First-principles data

compound  symmetry  theory  result  experimental value
spinel CoCr2O4  Fd-3m  r2SCAN0  lattice parameter a 8.305 angstrom  a = 8.329 Å
SrCu2F8  I-4  r2SCAN  mean Sr on-site force constant 89 N/m; mean Cu on-site force constant 539 N/m; mean F on-site force constant 153 N/m  -